DFT (r2SCAN) gives Hf<sub>5</sub>MoNi<sub>4</sub> (P4/mmm, no. 123) (constrained to the Hf<sub>5</sub>MoRu<sub>4</sub> lattice) a bulk modulus of 128 GPa.